Simulation summary

HISS run on Ti3Al in Pm-3n, cubic finished: cell volume V = 133.7 Å³, number of formula units Z = 2
r2SCAN run on Ca3InO4 in Pm-3m finished: cell volume V (Z = 1) = 112.6 Å³, volume per atom = 14.07 Å³
r2SCAN run on LiAlTe2 in I-42d, tetragonal finished: conventional cell volume = 482.6 Å³, number of formula units Z = 4
PBEsol run on CaHgF3 in R3c finished: unit cell volume (hexagonal axes, 30 atoms) = 492.8 Å³
PBE+D3(BJ) run on CsAu in Pm-3m, cubic finished: conventional cell volume (2 atoms) = 76.83 Å³
vdW-DF-cx run on Sc2S2Se in R-3m, rhombohedral finished: volume of the conventional unit cell (hexagonal axes, 15 atoms) = 329.9 Å³, volume per atom = 21.99 Å³
PBEsol run on CdZnTe2 in P3m1, trigonal finished: cell volume V (4 atoms) = 124.2 Å³, volume per atom = 31.06 Å³
r2SCAN+U run on CoAs2O6 in P-31m, trigonal finished: unit cell volume = 89.46 Å³, number of formula units Z = 1
r2SCAN run on La2Pd2Sn in P4/mbm, tetragonal finished: unit cell volume = 247.8 Å³, number of atoms in the cell = 10
HSEsol+SOC run on Tl3ClBr2 in P-3m1, trigonal finished: unit cell volume (6 atoms) = 205.7 Å³
MACE-MPA-0 (machine-learned potential) run on Ca4Cu2S5O in C2/m, monoclinic finished: unit cell volume = 474.6 Å³, number of atoms in the cell = 24
MACE-MPA-0+D3(BJ) (machine-learned potential) run on Zr3GeO8 in C2/m, monoclinic finished: unit cell volume (Z = 2) = 292.3 Å³, volume per atom = 12.18 Å³
r2SCAN+rVV10 run on CdSn2O2Br2 in C2/m, monoclinic finished: cell volume V (14 atoms) = 314.1 Å³, volume per atom = 22.44 Å³
r2SCAN run on ZrRhIn2 in Cmcm, orthorhombic finished: unit cell volume (16 atoms) = 321.1 Å³, volume per atom = 20.07 Å³
PBE+U run on Rb2CoZnF6 in P4/mmm, tetragonal finished: unit cell volume = 146.9 Å³, number of formula units Z = 1, volume per atom = 14.69 Å³
PBEsol run on In7Te in Fm-3m, cubic finished: cell volume (Z = 4) = 852.9 Å³